Simulation summary

crystal & theory & volume of the unit cell [Å³] & number of atoms in the cell \\
\hline
bcc molybdenum & PET-MAD-S 1.6 (machine-learned potential) & 31.62 & 2 \\